Calculated properties

r2SCAN predicts that Ni₂Zn₁₃ (#2) has a conventional cell volume of 206.0 Å³ and a number of atoms in the cell of 15. r2SCAN+rVV10 gives CsMn₄Sb₃ (#123) a volume of the unit cell (8 atoms) of 222.9 Å³. MACE-MPA-0 (machine-learned potential) predicts that orthorhombic SrZrO₃ (#62) has a unit-cell volume of 287.3 Å³ and a number of atoms in the cell of 20. r2SCAN gives MnAl₃Ge (#63) a unit-cell volume (40 atoms) of 635.2 Å³. SevenNet-0 (machine-learned potential) predicts that NaRb₂TlI₆ (#148) has a conventional cell volume (hexagonal axes) of 1425 Å³ and a number of formula units Z of 3. PET-OMAD-S (machine-learned potential) gives Sn₇S₅Se₂ (#166) a unit-cell volume (hexagonal axes) of 1023 Å³ and a number of formula units Z of 3. PBEsol gives Zn₄SnGeO₈ (#216) a unit cell volume of 615.5 Å³ and a number of formula units Z of 4. MACE-MPA-0+D3(BJ) (machine-learned potential) gives Si₃GeO₈ (#143) a unit cell volume of 194.8 Å³, a number of formula units Z of 1 and a volume per atom of 16.23 Å³. r2SCAN predicts that TiFe₄Ir (#216) has a unit cell volume of 308.2 Å³ and a number of formula units Z of 4. LC-ωPBE predicts that Cd₄ZnTe₅ (#119) has a unit cell volume of 644.5 Å³ and a number of formula units Z of 2. PBE+D3(BJ) predicts that Sn3MgO4 (P4mm) has a cell volume V of 138.1 Å³ and a number of formula units Z of 1. r2SCAN predicts that BeB2S4 (I-4) has a cell volume V (Z = 2) of 198.2 Å³ and a volume per atom of 14.16 Å³.